* RhSnS (space group P21/c): AMSET without the carriers' screening of phonons (r2SCAN's bands fitted to HSE06's, with spin-orbit coupling) mobility of holes at 600 K by AMSET 105 cm²/(V s), peak power factor with holes at 600 K by AMSET 56.6 μW/(cm K²), Seebeck coefficient with 10¹⁹ holes per cm³ at 600 K by AMSET 383 μV/K, peak figure of merit with holes at 600 K for an assumed lattice 1.51, mobility of holes at 600 K by AMSET along the second-best axis 106 cm²/(V s), rate at which polar phonons scatter holes in the pure crystal at 600 K 34.0 per ps
* HfSe2 (space group P-3m1), temperature: 600, bands: hse06, carriers: holes, doping: 19: AMSET without the carriers' screening of phonons (r2SCAN's bands fitted to HSE06's, with spin-orbit coupling) mobility of holes at 600 K by AMSET 20 cm²/(V s), mobility of holes at 600 K by AMSET along the second-best axis 14 cm²/(V s), share of polar phonons in the pure crystal's scattering of holes at 600 K 95 %, rate at which polar phonons scatter holes in the pure crystal at 600 K 196.3 per ps, mobility with 10¹⁹ holes per cm³ at 600 K by AMSET 18 cm²/(V s), conductivity with 10¹⁹ holes per cm³ at 600 K by AMSET 29 S/cm